First-principles data

compound  symmetry  case  method  remark  result  experiment
C8H12O6P2  P2_1/c  -  r²SCAN+rVV10  -  ΔEf -0.7 eV/atom  -
Ca2O8Ru3  C2/m  (110) surface  DFT-r2SCAN  -  γ_surf 1.1 J/m²  -
Pd(110)/1L-GeSe  -  -  r²SCAN+rVV10  the sheet didn't stay whole  unrelaxed separation energy per unit area 4.095 J/m²; work function Φ of the contact 4.871 eV  -
Ba2ZnSbO6  R-3m  -  r²SCAN shifted to the HSE06 gap  -  long-wavelength refractive index 2.62; optical permittivity ε_opt 6.84; refractive index at a wavelength of 589 nm 1.78; long-wavelength birefringence 0.584; Δn(589 nm) 0.458; direct absorption edge (α = 1 μm⁻¹) 1.02 eV  -
Cd6SSe3Te2  P31m  -  DFT-HSE06  -  ΔEf -0.7 eV/atom  -
YGa6  P4/nbm  (100) surface, ending in half a plane of YGa2 over 2 Ga  DFT-r2SCAN  -  change in distance of the outermost Y atoms from the slab midplane on relaxation -0.24 Å; change in distance of the outermost Ga atoms from the slab midplane on relaxation -0.03 Å  -
V3Ru3Si2  R3m  -  DFT-r2SCAN  -  mean Bader effective charge QB of V 0.92 e; mean Bader effective charge QB of Ru -0.93 e; mean Bader effective charge QB of Si 0.01 e  -
HfMoNb  P4/nmm  -  DFT-r2SCAN  -  ΔEf -0.1 eV/atom  -
CsTlHfCl6  P-31c  -  r²SCAN+rVV10  -  cesium electric field gradient (Vzz) 4.55 ×10²¹ V/m²; asymmetry parameter of the electric field gradient at Cs 0.00; magnitude of the Cs quadrupole coupling constant 0.378 MHz; highest NQR transition frequency for Cs 0.081 MHz; thallium electric field gradient (Vzz) 6.39 ×10²¹ V/m²; asymmetry parameter of the electric field gradient at Tl 0.00  -
cesium sodium iron chloride double perovskite  -  +2.25% [001]/[110] shear strain  DFT (LDA)  -  total magnetic moment per atom 0.5 μ_B/atom  -
CdHg3SeTe3  Amm2  -  PBEsol+D3(BJ)  without LO-TO splitting  maximum zone-center phonon frequency (no LO-TO splitting) 172 cm-1  -
CaS2O3·6H2O  P-1  -  r²SCAN+rVV10 shifted to the HSE06 gap  -  long-wavelength refractive index 1.63; optical permittivity ε_opt 2.64; refractive index at a wavelength of 589 nm 1.64; long-wavelength birefringence 0.075; Δn(589 nm) 0.083; νd 50  refractive index = 1.56 (triclinic, at 589 nm)